## tetragonal Li2SrPbO4 (lithium strontium lead oxide) (I-42m)
r²SCAN results
unit cell volume: 210.4 Å³
number of atoms in the cell: 16

## hexagonal SbBN2 (P-6m2)
LDA results
unit cell volume: 46.20 Å³
number of formula units Z: 1

## Nd3Tb3CrSbTe (P-6)
PBEsol results
cell volume V (9 atoms): 249.4 Å³
volume per atom: 27.71 Å³

## monoclinic Zn2VAsO7 (Cm)
PBEsol results
unit cell volume: 263.5 Å³
number of atoms in the cell: 22

## RbLi3Nb4O8 (P-3m1)
r²SCAN results
cell volume: 168.0 Å³
number of atoms in the cell: 16

## tetragonal Sr2MnRuO6 (strontium manganese ruthenium oxide) (I4/m)
r2SCAN+U results
conventional cell volume (Z = 2): 240.2 Å³

## monoclinic Be2Si2AsP3 (Pm)
PBEsol results
cell volume V: 136.4 Å³
number of formula units Z: 1
volume per atom: 17.05 Å³

## rhombohedral Ga3ScO6 (gallium scandium oxide) (R32)
MACE-MPA-0+D3(BJ) (machine-learned potential) results
volume of the unit cell (hexagonal axes): 617.2 Å³
number of atoms in the cell: 60
volume per atom: 10.29 Å³

## tetragonal CuGa2Te4 (copper gallium telluride) (P-42m)
rMS-RPBEl results
cell volume V (Z = 1): 209.7 Å³
volume per atom: 29.96 Å³

## Zn2TeS (Cm)
LDA results
unit cell volume: 543.9 Å³
number of atoms in the cell: 24
volume per atom: 22.66 Å³

## tetragonal LaScS2 (lanthanum scandium sulfide) (P4/mmm)
r²SCAN results
cell volume V: 89.11 Å³
number of formula units Z: 1
volume per atom: 22.28 Å³

## tetragonal intermetallic KZnBi (P4/nmm)
PBEsol+D3(BJ) results
volume of the conventional unit cell: 165.4 Å³
number of atoms in the cell: 6

## Ba2PdZrSe5 (Cmc21)
r2SCAN+rVV10 results
unit cell volume (36 atoms): 970.9 Å³

## pyrite-type SiO2
vdW-DF3-opt1 results
conventional cell volume (Z = 4): 89.17 Å³

## hexagonal MnTe (manganese telluride) (P63/mmc)
PET-OMat-S (machine-learned potential) results
remark: doubtful: it relaxed to a cell whose proportions differ from the given one's by over 8%
unit cell volume (4 atoms): 93.01 Å³

## Li2FeO3 (C2/m)
r2SCAN+U results
unit-cell volume (12 atoms): 99.96 Å³

## tetragonal intermetallic Ta3Ti2 (I4/mmm)
mBEEF results
unit cell volume (Z = 2): 170.0 Å³

## hexagonal Ba2CuSi (barium copper silicide) (P63/mmc)
r²SCAN results
unit cell volume: 298.1 Å³
number of formula units Z: 2
volume per atom: 37.26 Å³

## monoclinic TiNb12Se25 (titanium niobium selenide) (Pm)
r2SCAN+rVV10 results
unit-cell volume (76 atoms): 1784 Å³
volume per atom: 23.47 Å³

## monoclinic InGaAlP3 (indium gallium aluminum phosphide) (Cm)
PBEsol results
volume of the conventional unit cell (Z = 2): 262.0 Å³

## In2GeTe (R-3m)
r2SCAN+rVV10 results
conventional cell volume (hexagonal axes, Z = 3): 311.3 Å³
volume per atom: 25.94 Å³

## cubic intermetallic ZrAu2Zn (Fm-3m)
PBEsol results
volume of the conventional unit cell: 278.1 Å³
number of atoms in the cell: 16
volume per atom: 17.38 Å³

## hexagonal intermetallic BaMgAg (P-6m2)
r²SCAN results
unit cell volume (3 atoms): 100.0 Å³

## tetragonal Hf5SiN8 (I-4)
PET-MAD-S 1.6 (machine-learned potential) results
volume of the conventional unit cell (28 atoms): 358.5 Å³

## tetragonal Cu4Fe2O5 (copper iron oxide) (I-42d)
r2SCAN+U results
unit cell volume: 625.7 Å³
number of atoms in the cell: 44

## orthorhombic Y2AlGe3 (yttrium aluminum germanide) (Pnma)
r²SCAN results
cell volume V: 506.6 Å³
number of formula units Z: 4

## trigonal ZrSSe (P3m1)
PET-MAD-S 1.6+D3(BJ) (machine-learned potential) results
cell volume: 72.21 Å³
number of formula units Z: 1

## triclinic CuVF6 (copper vanadium fluoride) (P-1)
r²SCAN results
unit cell volume (8 atoms): 96.96 Å³

## monoclinic Pd3Bi2Se2 (palladium bismuth selenide) (C2/m)
r²SCAN results
unit cell volume: 624.4 Å³
number of formula units Z: 4

## tetragonal Pb3Sn2SeTe4 (I4mm)
r2SCAN+rVV10 results
volume of the conventional unit cell (Z = 2): 645.9 Å³

## tetragonal Li2V3O5 (lithium vanadium oxide) (P42/m)
r2SCAN+U results
cell volume: 181.8 Å³
number of formula units Z: 2

## Ca3Bi2 (P-3m1)
PET-MAD-S 1.6 (machine-learned potential) results
remark: doubtful: it relaxed to a cell whose proportions differ from the given one's by over 8%
unit cell volume: 180.1 Å³
number of atoms in the cell: 5
volume per atom: 36.01 Å³